Q: What does r2SCAN+rVV10 give for tetragonal K$_2$Ca$_2$AsP (P4mm)?
A: The electron effective mass is 0.31 m_e.

Q: What does r2SCAN+U give for tetragonal BiMnO$_4$ (I4$_1$md)?
A: The shear elastic modulus is 63.1 GPa, the Young's modulus of elasticity is 166 GPa, the transverse contraction ratio is 0.32, the ρ$_{calc}$ is 7.42 g/cm3, the modulus of hydrostatic compression is 144 GPa and the elastic anisotropy (universal index) is 2.0.

Q: What does an estimate of Ce³⁺'s light (r2SCAN+U ΔSCF and a learned potential's force constants, scaled to measurement) give for tetragonal Ba$_3$GeO$_5$ (I4/mcm)?
A: The estimated Ce³⁺ 5d→4f emission energy is 2.45 eV.

Task: estimate the DFT-r2SCAN result for monoclinic ZrTi$_2$Ni$_3$PdAs$_4$ (Pm).
Answer: mean Bader effective charge Q$_B$ of Zr 1.69 e, mean Bader effective charge Q$_B$ of Ti 1.43 e, mean Bader effective charge Q$_B$ of Ni -0.19 e, mean Bader effective charge Q$_B$ of Pd -0.45 e and mean Bader effective charge Q$_B$ of As -0.89 e

Q: What does r2SCAN+U and HSE06 give for tetragonal Mg$_3$MnO$_4$ (I4/mmm)?
A: The electronic dielectric constant is 3.40, the ε$_{ion}$ is 9.02, the refractive index n is 1.84, the birefringence Δn is 0.027, the optical reflectivity at photon energies below E$_g$ is 0.088 and the clamped-ion polarisability is 8.32 Å³ per formula unit.

Task: estimate the r2SCAN+rVV10 result for triclinic YPSe$_3$S (P$\bar{1}$) (T = 300 K).
Answer: grain-interior phonon thermal conductivity parallel to a at 100 nm grain size 1.1 W/(m K), single-grain lattice thermal conductivity κ$_l$ (b axis, 100 nm grain) 0.82 W/(m K) and lattice thermal conductivity κ$_L$ of an individual 100 nm crystallite along the c axis 0.34 W/(m K)

Q: What does revPBE+D3 give for hP12-WB2 (P63/mmc)?
A: The formation enthalpy is -0.42 eV/atom.

Task: estimate the r2SCAN+U+rVV10 result for trigonal AgMnScBr$_6$ (P$\bar{3}$1c).
Answer: EFG V$_{zz}$ (Sc) 0.04 ×10²¹ V/m², EFG asymmetry parameter η at the Sc site 0.02, modulus of the scandium nuclear quadrupole coupling e²Qq/h 0.215 MHz, highest pure quadrupole resonance frequency of scandium 0.046 MHz, EFG V$_{zz}$ (Br) -17.0 ×10²¹ V/m² and EFG asymmetry parameter η at the Br site 0.45

Task: estimate the DFT-r2SCAN result for tetragonal Be$_2$PbSiP$_4$ (I$\bar{4}$).
Answer: shear elastic modulus 58 GPa and Young's modulus of elasticity 141 GPa

Q: What does DFT-r2SCAN give for orthorhombic ScTaRu (Cmcm)?
A: The EFG V$_{zz}$ (Sc) is -1.49 ×10²¹ V/m², the EFG asymmetry parameter η at the Sc site is 0.60, the modulus of the scandium nuclear quadrupole coupling e²Qq/h is 7.94 MHz, the highest pure quadrupole resonance frequency of scandium is 1.64 MHz, the EFG V$_{zz}$ (Ta) is -12.9 ×10²¹ V/m² and the EFG asymmetry parameter η at the Ta site is 0.16.

Task: estimate the DFT-r2SCAN result for hexagonal La$_3$MgAlS$_7$ (P6$_3$) (T = 600 K).
Answer: lattice thermal conductivity 1.2 W/(m K), κ$_{lat}$ without phonon-isotope scattering 1.2 W/(m K), lattice thermal conductivity at a grain size of 100 nm 0.97 W/(m K), phononic thermal diffusivity 0.68 mm²/s, C$_V$/V 1.74 MJ/(m³ K) and heat-capacity-weighted anharmonic phonon linewidth as a percentage of frequency 4.2

Q: What does DFT-r2SCAN give for hexagonal TaCo (P6$_3$/mmc)?
A: The volume per atom is 13.9 Å³/atom.

Q: What does DFT-r2SCAN give for Tl4H3F (I4/mmm) (remark: without LO-TO splitting)?
A: The highest Γ-point phonon frequency is 432 cm^-1.

Task: estimate the DFT-r2SCAN result for monoclinic Ca$_2$Si$_5$N$_8$ (Cc).
Answer: electron effective mass m$_e$* at 24° from a 0.53 m_e, conduction-band effective mass along b 0.62 m_e and m$_e$* at 24° from the ab-plane normal 0.65 m_e

Q: What does DFT-PBEsol give for the (103) surface plane of tetragonal Hf$_2$Si (I4/mcm)?
A: The surface energy is 2.57 J m⁻².

Q: What does r2SCAN+U give for orthorhombic YMnFeO$_5$ (Pbam)?
A: The volume per atom is 11.1 Å³/atom.

Q: What does DFT-PBEsol give for Ca4BiTe2Br (I4/mmm)?
A: The lowest Γ-point phonon frequency excluding acoustic modes (imaginary reported as negative) is 48.70 cm^-1.

Q: What does DFT-r2SCAN give for orthorhombic KBeScS$_3$ (Cmcm)?
A: The m$_e$*[100] is 0.40 m_e, the electron effective mass m$_e$* along the c direction is 1.5 m_e and the conduction-band effective mass along b is 2.6 m_e.

Task: estimate the DFT-r2SCAN result for monoclinic Cr$_3$MnAs$_4$ (P2/m).
Answer: magnetic moment 1.63 μB per atom

Task: estimate the DFT-PBEsol result for monoclinic CsAgH$_4$N$_2$ (Pm).
Answer: lowest Γ-point phonon frequency excluding acoustic modes (imaginary reported as negative) -573.5 cm^-1, orientationally averaged electronic relative permittivity ε$_r$,∞ 4.040 and mean long-wavelength refractive index 2.010

Q: What does r2SCAN+U+rVV10 give for rhombohedral CsHgCo$_2$Br$_8$ (R$\bar{3}$)?
A: The modulus of the cobalt nuclear quadrupole coupling e²Qq/h is 8.73 MHz and the highest pure quadrupole resonance frequency of cobalt is 1.85 MHz.

Task: estimate the r2SCAN with HSE06 band edges result for a germanium-on-arsenic antisite defect in chalcopyrite MgGeAs$_2$.
Answer: (0/-) CTL above the VBM 0.63 eV and (0/-) CTL below the CBM 0.88 eV

Task: estimate the DFT-PBEsol result for trigonal Sn$_4$CGe$_3$ (P3m1).
Answer: volume per atom 25.1 Å³/atom

Task: estimate the DFT-r2SCAN result for gallosilicate bromide sodalite (Na$_4$Ga$_3$Si$_3$O$_{12}$Br) (T = 600 K).
Answer: cubic anharmonic force as a percentage of the harmonic force at classical thermal displacements 22, percent 4-phonon contribution to τ⁻¹ of heat-carrying phonons 25 and Wigner coherence term as a percentage of total κ$_L$ 33

Task: estimate the r2SCAN+rVV10 with HSE06 band edges result for a fcc Au (100)/cubic Ge (100) stack (remark: this method failed a lab check: a barrier's change between two metals on one substrate).
Answer: E$_c$ − E$_F$ at the interface 0.64 eV and E$_F$ − E$_v$ at the interface 0.03 eV
Measurements on Au on Ge find a Schottky barrier for electrons of 0.59 eV (300 K, n-type; average where reported values spread) and a Schottky barrier for holes of 0.07 eV (interface Fermi level above valence-band maximum).

Task: estimate the DFT-r2SCAN result for triclinic Y$_2$MoO$_4$(SeO$_3$)$_2$ (P$\bar{1}$).
Answer: average Bader volume per Y atom 12.2 Å3, average Bader volume per Mo atom 10.2 Å3, average Bader volume per Se atom 13.4 Å3 and average Bader volume per O atom 14.0 Å3

Q: What does DFT-r2SCAN give for monoclinic La$_2$Pd$_3$Zn$_2$ (C2/m)?
A: The L* value is 75, the CIE 1976 a* coordinate is 0.00, the CIELAB yellow-blue coordinate b* is 3 and the C* is 3.

Q: What does r2SCAN+D4 give for CeCu2Si2 (I4/mmm, No. 139)?
A: The effective isotropic shear modulus μ is 80.2 GPa, the tensile modulus (isotropic) is 196 GPa, the polycrystalline Poisson's ratio ν is 0.222, the second-order elastic constant C$_{11}$ is 222 GPa, the second-order elastic constant C$_{12}$ is 48.8 GPa and the second-order elastic constant C$_{13}$ is 77.8 GPa.

Task: estimate the DFT-r2SCAN result for monoclinic Na$_2$PuS$_3$ (C2/m).
Answer: valence band effective density of states N$_v$ at 300 K 4.2e+19 cm⁻³, E(VB) − E(VB−1) in the spin channel of the valence-band maximum 0.08 eV and magnitude of the VBM offset between spin channels 0.85 eV

Q: What does r2SCAN+rVV10 give for monoclinic TiTe$_5$ (Cm)?
A: The shortest Ti–Te distance is 2.84 Å and the smallest tellurium–tellurium separation d$_{min}$ is 2.85 Å.

Task: estimate the DFT-r2SCAN result for tetragonal La$_6$Au$_3$N$_2$ (I4/mmm).
Answer: volume-normalised absorption cross-section of a small spherical particle in water over 400–700 nm 32 μm²/μm³ and volume-normalised absorption cross-section of a small spherical particle in water over 700–1350 nm 8.1 μm²/μm³

Task: estimate the DFT-r2SCAN result for Ta12O29(AsO4) (C2).
Answer: formation enthalpy -2.91 eV/atom